Computed values

crystal, space group, method, Cv(50 K) [J/(mol K)], Cv(100 K) [J/(mol K)], Cv(200 K) [J/(mol K)], Cv(298 K) [J/(mol K)], Cv(600 K) [J/(mol K)], Cv(1000 K) [J/(mol K)], experiment
tetragonal LuBi2O4Cl, No. 123, r2SCAN meta-GGA, 48.0, 94.4, 145.6, 169.6, 191.2, 196.0, -
La5Mo4O16, P1, r²SCAN+U, 92, 222, 405, 495, 585, 610, -
monoclinic LaCuTe2, No. 10, r²SCAN+rVV10, 50.4, 81.2, 94.4, 97.2, 99.2, 99.6, -
CrW3S8, P-6m2, r²SCAN+rVV10, 37, 106, 210, 253, 287, 295, -
Cs3(HSeO4)(SeO4), P21/m, r2SCAN meta-GGA, 113, 167, 223, 258, 309, 330, -
tetragonal NbCuGa2, No. 123, r2SCAN meta-GGA, 25.6, 63.6, 88.0, 94.0, 98.4, 99.2, -
Co3O4, Fd-3m, r²SCAN+U, 7.7, 32.2, 84.7, 119.7, 157.5, 168.0, heat capacity 123 J/(mol K) (298 K)
monoclinic LiUNbO6, No. 14, r2SCAN meta-GGA, 27.9, 76.5, 140.4, 172.8, 207.0, 217.8, -
monoclinic Ca2FeNbO6, No. 14, r²SCAN+U, 22, 78, 159, 197, 234, 243, -
NaTlNiF6, P-31c, r²SCAN+U, 44.1, 100.8, 169.2, 195.3, 216.9, 221.4, -
hexagonal GeSb4Te7, No. 164, r²SCAN+rVV10, 178, 258, 288, 294, 298, 299, -
monoclinic NaSr2IO6, No. 14, r2SCAN meta-GGA, 40, 93, 159, 195, 232, 243, -